Formula, Symmetry, Functional, Density of states within about 0.4 eV of the Fermi energy [states/eV per atom], Degree of spin polarisation around E_F [%], Highest spin moment of any atom [μ_B]
tetragonal FeNi2Pd, P4/mmm, DFT-r2SCAN, 0.653, -60.28, 3.308